Calculated properties

Sr3Ca3Ga4As8 (C2)
functional: HISS
CBM effective mass: 0.35 m_0